At the r²SCAN+rVV10 level, P6/mmm MgB2(10-11) on P-6m2 WC(10-10) shows a work of separation of 3.72 J/m², a shortest distance across of 1.55 Å and a contact potential of -1.86 eV.
According to r²SCAN+SOC, electrons in CuZn2AlTe4 (space group I-42m) has a Seebeck coefficient at 600 K (doping 1e+18 per cm³) of -450 μV/K, a Seebeck coefficient at 600 K (doping 1e+19 per cm³) of -274 μV/K, a Seebeck coefficient at 600 K (doping 1e+20 per cm³) of -155 μV/K and a Seebeck coefficient at 600 K (doping 1e+21 per cm³) of -91 μV/K.
At the r²SCAN+U+rVV10 shifted to the HSE06 gap level, CsBaCo2Br8 (space group P-1, triclinic) shows a calculated onset above band gap of 0.00 eV, an onset of direct absorption at 10 per μm of 3.98 eV, a direct absorption at 589 nm of 5.0 per μm and an efficiency of an ideal solar cell 0.5 μm thick by direct absorption of 31.6 %.
At the r2SCAN meta-GGA level, Ca2Au (space group C2/m, monoclinic) shows a volume of 30.9 Å³ per atom.
At the r2SCAN meta-GGA level, SrPt2As2 (space group P4/nmm) shows a states at the Fermi level of 0.61 per eV per atom.
At the r2SCAN meta-GGA level, Sr2Pd3ZnGa4 (space group P-4m2) shows a states at the Fermi level per eV per atom of its element (Sr 4d) of 0.47, a states at the Fermi level per eV per atom of its element (Pd 4d) of 0.22, a states at the Fermi level per eV per atom of its element (Zn 3d) of 0.014, a states at the Fermi level per eV per atom of its element (Ga 4s) of 0.057 and a states at the Fermi level per eV per atom of its element (Ga 4p) of 0.59.
According to r²SCAN with HSE06 band edges, Cl on O's site in Ba3V2O8 (space group R-3m) (site 6c at 0 0 0.33, in the growth that favours it most) (remark: further charges may be stable) has a formation energy with Fermi level at valence band top (charge 0) of 2.35 eV.
According to r2SCAN meta-GGA, Y4MgIn2 (space group R-3m, rhombohedral) has a states at the Fermi level per eV per atom of its element (Y 4d) of 0.74, a states at the Fermi level per eV per atom of its element (In 5s) of 0.005 and a states at the Fermi level per eV per atom of its element (In 5p) of 0.059.